compound  space group  system  method  remark  result
Cu3AsS4  P-43m, no. 215  under biaxial strain of -0.8% in the (001) plane  HSE06 hybrid DFT  -  density of states within about 0.2 eV of the Fermi energy 0.099 states/eV per atom
ordered Ca2SiSe3.5S0.5  Pm, no. 6  (100) in-plane biaxial strain of +1.6%, no out-of-plane cell relaxation  vdW-DF  -  ΔE vs. the undeformed cell 3.281 meV atom⁻¹; average in-plane normal stress (+ tensile, − compressive) 1.152 GPa
ZnNi4O5  Immm, no. 71  at 300 kelvin  r²SCAN+U  -  intragranular κ_lat along the a axis (grain size 100 nm) 12 W m-1 K-1; phonon thermal conductivity in the b direction inside one 100 nm grain 10 W m-1 K-1; phonon thermal conductivity in the c direction inside one 100 nm grain 8.1 W m-1 K-1
ordered In0.75Ga0.25As0.5Sb0.5  Fmm2, no. 42  (001) in-plane biaxial strain of +1.5%, no out-of-plane cell relaxation  GGA-PBEsol  -  average nearest-neighbor distance 2.624 Å; shortest In–neighbor distance in the first coordination shell 2.681 Å; longest center-to-vertex distance in the In coordination polyhedron 2.811 Å
NaCaOF  P4/mmm, no. 123  -  r2SCAN meta-GGA  -  average electron effective mass 0.49 m_e
amorphous As42S58  -  -  r²SCAN with HSE06's shift  a learned potential made the glass  index of refraction at 1550 nm 2.474
LiCr2PaO8  I-4m2, no. 119  -  r2SCAN meta-GGA  -  energy separation to the next valence band of the same spin 0.00 eV
Sc2RuPt  Fm-3m, no. 225  -  r2SCAN meta-GGA  -  interband ε2 at 3 eV 9.5; interband ε2 at 5 eV 13
TaRhGe  Pnma, no. 62  -  r2SCAN meta-GGA  -  mean force-constant self-term for Ta 172 N/m; mean force-constant self-term for Rh 212 N/m; mean force-constant self-term for Ge 241 N/m
Sc3Co2  P-3m1, no. 164  -  r2SCAN meta-GGA  -  average atomic basin volume of scandium from Bader analysis 12.8 Å³; average atomic basin volume of cobalt from Bader analysis 25.5 Å³
Mg3HfRh4  P4/mmm, no. 123  -  r2SCAN meta-GGA  -  reflectance (λ = 450 nm) 51 %; reflectance (λ = 550 nm) 57 %; reflectance (λ = 633 nm) 58 %; reflectance (λ = 650 nm) 58 %
NiAu2(NH3)2(CN)4  C2/c, no. 15  -  r²SCAN+rVV10  -  ratio of bulk modulus to shear modulus 2.19; longitudinal sound velocity 3.38 km s⁻¹; transverse sound velocity 1.80 km s⁻¹; Debye sound velocity vD 2.01 km s⁻¹; Debye temperature 253 K; minimum lattice thermal conductivity 0.69 W m-1 K-1